Simulation summary

Task: estimate the r2SCAN+U result for triclinic NiTcO₃ (P-1, no. 2).
Answer: unit cell volume 103.4 Å³ and number of atoms in the cell 10

Task: estimate the MACE-MPA-0 (machine-learned potential) result for tetragonal SrMnBi₂ (P4/nmm, no. 129).
Answer: unit cell volume (Z = 2) 243.3 Å³

Q: What does r2SCANh give for brannerite CdV₂O₆?
A: The unit cell volume (18 atoms) is 213.8 Å³ and the volume per atom is 11.88 Å³.

Task: estimate the DFT-r2SCAN result for rhombohedral KScTe₂ (R-3m, no. 166).
Answer: unit cell volume (hexagonal axes, Z = 3) 391.2 Å³ and volume per atom 32.60 Å³

Q: What does DFT-HSE06 give for trigonal CsSnBiBr₆ (P-31m, no. 162)?
A: The unit cell volume (18 atoms) is 785.0 Å³.

Task: estimate the PET-MAD-S 1.6+D3(BJ) (machine-learned potential) result for Na2GeO3 (Cmc21).
Answer: unit cell volume 323.3 Å³, number of atoms in the cell 24 and volume per atom 13.47 Å³

Task: estimate the SevenNet-l3i5 (machine-learned potential) result for orthorhombic Nb₂CN (Pmm2, no. 25).
Answer: unit cell volume 135.5 Å³ and number of formula units Z 3

Task: estimate the HSE06+D3 result for trigonal YCuTe₂ (P3m1, no. 156).
Answer: unit cell volume (Z = 1) 107.4 Å³

Task: estimate the r2SCAN+U+rVV10 result for Rb3Fe2Cl9 (P63mc).
Answer: unit cell volume (28 atoms) 709.5 Å³

Q: What does DFT-r2SCAN give for YTaC2 (R-3m)?
A: The unit cell volume (hexagonal axes, 12 atoms) is 157.8 Å³.

Task: estimate the HISS result for monoclinic Na₄Ni₃Pd₃ (Cm, no. 8) (remark: doubtful: the cell isn't fully relaxed).
Answer: unit cell volume (20 atoms) 402.7 Å³ and volume per atom 20.14 Å³

Task: estimate the r2SCAN+rVV10 result for CsCe(BO3)(CO3) (P-1).
Answer: unit cell volume (Z = 2) 287.8 Å³ and volume per atom 14.39 Å³

Task: estimate the optB86b-vdW result for GaSiTe (R-3m).
Answer: unit cell volume (hexagonal axes) 483.1 Å³, number of formula units Z 6 and volume per atom 26.84 Å³

Task: estimate the DFT-r2SCAN result for trigonal Cu₂HfAs₂ (P-3m1, no. 164).
Answer: unit cell volume (5 atoms) 84.54 Å³ and volume per atom 16.91 Å³

Task: estimate the r2SCAN+rVV10 result for trigonal RbGaZrCl₆ (P-31c, no. 163).
Answer: unit cell volume 575.6 Å³, number of formula units Z 2 and volume per atom 31.98 Å³

Task: estimate the DFT-PBEsol result for monoclinic Sr₂HgO₂Br₂ (C2/m, no. 12).
Answer: unit cell volume 319.9 Å³, number of atoms in the cell 14 and volume per atom 22.85 Å³

Task: estimate the DFT-PBEsol result for rhombohedral Tl₂Pd₅Se₆ (R-3m, no. 166).
Answer: unit cell volume (hexagonal axes, 39 atoms) 841.2 Å³

Task: estimate the TM result for rhombohedral Ti₃Mg₂ (R-3m, no. 166).
Answer: unit cell volume (hexagonal axes) 276.1 Å³ and number of atoms in the cell 15

Task: estimate the EAM (force field) result for tetragonal TaMoCo₅Ni (P4/mmm, no. 123).
Answer: unit cell volume 97.67 Å³, number of atoms in the cell 8 and volume per atom 12.21 Å³

Q: What does PET-OMat-S (machine-learned potential) give for trigonal Ca₂CdZn₃Se₆ (P3m1, no. 156)?
A: The unit cell volume is 341.0 Å³ and the number of formula units Z is 1.

Task: estimate the PET-OMat-S (machine-learned potential) result for α-Hf.
Answer: unit cell volume 44.82 Å³ and number of atoms in the cell 2

Q: What does DFT-r2SCAN give for SrCa2F7 (Cm)?
A: The unit cell volume is 267.0 Å³ and the number of atoms in the cell is 20.

Q: What does SevenNet-0 (machine-learned potential) give for cubic Hf₃TiN₄ (Pm-3m, no. 221)?
A: The unit cell volume is 90.26 Å³, the number of formula units Z is 1 and the volume per atom is 11.28 Å³.

Q: What does MACE-MPA-0 (machine-learned potential) give for ZnSiN2 (R-3m)?
A: The unit cell volume (hexagonal axes) is 106.9 Å³ and the number of formula units Z is 3.

Q: What does DFT-PBEsol give for orthorhombic CdZnTe₂ (Pna2₁, no. 33)?
A: The unit cell volume is 494.8 Å³, the number of atoms in the cell is 16 and the volume per atom is 30.92 Å³.

Task: estimate the DFT-PBE result for rhombohedral NbVO₂ (R-3m, no. 166).
Answer: unit cell volume (hexagonal axes) 408.6 Å³ and number of formula units Z 9

Task: estimate the r2SCAN+rVV10 result for trigonal KZnAsCl₆ (P312, no. 149).
Answer: unit cell volume 240.8 Å³ and number of formula units Z 1

Task: estimate the DFT-PBEsol result for α-FeP₄.
Answer: unit cell volume (30 atoms) 421.2 Å³

Task: estimate the MACE-MPA-0 (machine-learned potential) result for orthorhombic CeNiAlSn₃ (Cmcm, no. 63).
Answer: unit cell volume (24 atoms) 531.7 Å³ and volume per atom 22.15 Å³

Q: What does DFT-r2SCAN give for cubic Fe₃IrN (Pm-3m, no. 221)?
A: The unit cell volume (5 atoms) is 56.46 Å³ and the volume per atom is 11.29 Å³.

Task: estimate the PET-OMAD-S (machine-learned potential) result for monoclinic Na₂LiCo₃O₆ (C2/m, no. 12).
Answer: unit cell volume (Z = 2) 213.2 Å³

Task: estimate the DFT-r2SCAN result for cubic PaScTc₂ (Fm-3m, no. 225).
Answer: unit cell volume (Z = 4) 293.6 Å³ and volume per atom 18.35 Å³